Calculated properties

According to r2SCAN+rVV10, KNaTl2Cl4 (space group P2/m) has a hole mass (normal to the ab plane) of 0.75 m_e, a hole mass (along b) of 2.9 m_e and a hole mass (along a) of 3.0 m_e. According to r2SCAN+rVV10, K3LaPu2S6 (space group C2/m) has a hole mass (at 2° from a) of 4.2 m_e, a hole mass (along b) of 12 m_e and a hole mass (at 2° from the normal to the ab plane) of 46 m_e. According to r2SCAN+U, MgV4O10 (space group P-1) has a hole mass (at 2° from c) of 4.8 m_e. At the r2SCAN+rVV10 level, C13H12CuN2O8 (space group P-1) shows a hole mass (along [011]) of 36 m_e. According to r2SCAN+rVV10, C6H14Cl2N2O2Pt (space group Pc) has a hole mass (along a) of 16 m_e and a hole mass (normal to the ab plane) of 40 m_e. At the r2SCAN+rVV10 level, C18H30N4S2 (space group P-1) shows a hole mass (at 6° from [1−10]) of 1.7 m_e and a hole mass (at 17° from [110]) of 17 m_e. According to r2SCAN+rVV10, YCl3·6H2O (space group P2/c) has a hole mass (at 22° from [101]) of 8.4 m_e, a hole mass (along b) of 14 m_e and a hole mass (at 7° from [10−1]) of 22 m_e. At the r2SCAN+rVV10 level, NaNbTe2 (space group P6_3/mmc) shows a hole mass (in the ab plane) of 0.97 m_e and a hole mass (along c) of 0.63 m_e. According to r2SCAN+rVV10, C6H6N10O10 (space group P2_1/c) has a hole mass (at 10° from a) of 7.8 m_e, a hole mass (at 10° from the normal to the ab plane) of 14 m_e and a hole mass (along b) of 40 m_e. According to r2SCAN+rVV10, NpHAt2 (space group R3m) has a hole mass (in the ab plane) of 8.3 m_e and a hole mass (along c) of 46 m_e. At the r2SCAN level, NaHP2O6 (space group C2/c) shows a hole mass (at 3° from a) of 12 m_e, a hole mass (at 3° from the normal to the ab plane) of 27 m_e and a hole mass (along b) of 27 m_e. According to r2SCAN, SrCuScSeS2 (space group Cmcm) has a hole mass (along a) of 0.38 m_e, a hole mass (along c) of 0.97 m_e and a hole mass (along b) of 4.5 m_e.